- LaMg3Sb3 (R-3), mobile holes (h⁺): HSE06 with spin–orbit coupling (S²σ/τ)_max at T = 300 K 3.3 ×10¹⁰ W/(m K² s), (S²σ/τ)_max at T = 600 K 11 ×10¹⁰ W/(m K² s), (S²σ/τ)_max at T = 900 K 21 ×10¹⁰ W/(m K² s)
- infinite-layer CaCuO2, Vac_Cu×, Cu-rich: r2SCAN meta-GGA formation energy before relaxation 2.67 eV
- CuVF6 (I4/mmm): r2SCAN meta-GGA average Cu Bader charge 1.52 e, average V Bader charge 2.44 e, average F Bader charge -0.66 e
- Ba2NpO5 (C2/c): r2SCAN+U average Ba Bader charge 1.60 e, average Np Bader charge 2.80 e, average O Bader charge -1.20 e